calcium palladium phosphide Ca$_{2}$Pd$_{3}$P$_{4}$ [No. 139] by r2SCAN -> bare Drude plasma energy 4.05 eV, smallest principal Drude plasma energy ħω_p 1.55 eV, ħω of the lowest plasmon 16.35 eV, Q$_{LSP}$ (−ε′/ε″) at 633 nm 0.63, solar absorptance α$_{s}$ (opaque) 41 %, visible transmittance T$_{vis}$ at a film thickness of 10 nm 42 %
amorphous 76.5ZnO–14.8In$_{2}$O$_{3}$–8.6Ga$_{2}$O$_{3}$ (mol%) by r2SCAN+rVV10 (remark: a learned potential made the glass) -> average Born dynamical charge of gallium 2.88 e, average Born dynamical charge of indium 3.20 e, average Born dynamical charge of oxygen -2.08 e, average Born dynamical charge of zinc 2.10 e
TaVSiC$_{3}$ [No. 156] by PBEsol+SOC -> mean density of states in a window of roughly ±0.2 eV centred on E$_{F}$ 0.541 states/eV per atom
hafnium zirconium carbide HfZrC$_{2}$ [No. 166] by PBEsol with spin–orbit coupling -> EPC constant λ 0.16, Σλ_ν/λ for the three lowest phonon branches (ν = 1–3) 22 %, critical temperature for superconductivity 0.00 K, anisotropic T$_{c}$ 0.00 K, renormalized Sommerfeld coefficient γ$_{0}$(1 + λ$_{ep}$) 1.3 mJ/(K² mol of formula units), N(E$_{F}$) for both spins 0.12 per eV per atom
FrYbCuS3 [Cmcm] by r2SCAN+rVV10 -> calculated band-gap energy 0.00 eV
SbP$_{2}$ [No. 12] by r2SCAN+rVV10 -> density of states at the Fermi level 0.11 per eV per atom
barium palladium indium oxide Ba$_{2}$PdInO$_{6}$ [No. 225] by r2SCAN -> logarithmic volume derivative of the magnetic moment 0.15, inverse volume compressibility 144 GPa
Nb2VRu3 [P4/mmm] by r2SCAN -> imaginary part of the dielectric constant due to interband transitions at 3 eV 30, imaginary part of the dielectric constant due to interband transitions at 5 eV 16
gold chromium oxide AuCrO$_{2}$ [No. 63] by r2SCAN -> longitudinal wave velocity of the polycrystalline aggregate 5.149 km s⁻¹, transverse elastic wave velocity in the polycrystal 2.450 km s⁻¹, Debye temperature Θ$_{D}$ from the average sound velocity 358.9 K
actinium bismuth sulfide AcBi$_{3}$S$_{6}$ [No. 11], Bi-site Mn, site 2e, (x, y, z) = (0.34, 0.25, 0.9), μ limit with the lowest defect E$_{form}$ by r2SCAN+rVV10 with HSE06 band edges (remark: further charges may be stable) -> defect formation energy of the -1 charge state for E$_{F}$ at the valence band edge 1.58 eV
Fe$_{7}$Tc(PO$_{4}$)$_{8}$ [No. 6] by r2SCAN+U -> formation energy -2.17 eV atom⁻¹
nickel vanadium selenide NiV$_{2}$Se$_{4}$ [No. 164] by r2SCAN+rVV10 -> maximum spin moment within an atomic sphere 1.68 Bohr magnetons
lanthanum nickel antimonide LaNiSb [No. 194] by HSE06 -> mean density of states in a window of roughly ±0.2 eV centred on E$_{F}$ 0.262 states/eV per atom
cubic Mg$_{3}$P$_{2}$ (100) grown on orthorhombic OsAs$_{2}$ (101) by r2SCAN+rVV10 with HSE06 band edges -> VBM of Mg$_{3}$P$_{2}$ relative to OsAs$_{2}$ -0.84 eV, CBM of Mg$_{3}$P$_{2}$ relative to OsAs$_{2}$ 0.14 eV
BaGe$_{2}$O$_{5}$ [No. 64], hole transport by r2SCAN with spin–orbit coupling -> Seebeck coefficient S at T = 300 K and doping concentration 1e+18 cm⁻³ 673 μV/K, Seebeck coefficient S at T = 300 K and doping concentration 1e+19 cm⁻³ 475 μV/K, Seebeck coefficient S at T = 300 K and doping concentration 1e+20 cm⁻³ 278 μV/K, Seebeck coefficient S at T = 300 K and doping concentration 1e+21 cm⁻³ 92 μV/K
NiTeO$_{3}$ [No. 148] by r2SCAN+U -> density 5.12 g cm⁻³, ΔE vs. competing phases 18 meV atom⁻¹